With DFT-r2SCAN, we obtain for MgAlF5 (Immm, no. 71) a total magnetic moment per formula unit of 0.00 μB.

Calculations on Cs2O (cesium oxide) (Pa-3, no. 205) with DFT-PBE yield a total magnetic moment per formula unit of 0.00 μB.

With DFT-PBE, we obtain for Cr4C3N (Pm-3m, no. 221) (remark: not the ground state) a total magnetic moment per formula unit of 5.43 μB.

Calculations on AlAs (aluminum arsenide) with r²SCAN+rVV10 yield a total magnetic moment per formula unit of 0.00 μB.

With r²SCAN+rVV10, we obtain for Na2B14P2O4N15H3 (P-1, no. 2) a total magnetic moment per formula unit of 0.00 μB.

Calculations on spinel manganese thiochromite with PW91 (remark: not the ground state) yield a total magnetic moment per formula unit of 11.00 μB.

Calculations on ScFeC2 (P4/nmm) with PBEsol+SOC (remark: other calculations of this phase find no net moment) yield a total magnetic moment per formula unit of 0.74 μB.

With DFT (LDA), we obtain for CoAgCu2 (Pmm2) (remark: another spin order may be lower) a total magnetic moment per formula unit of 1.42 μB.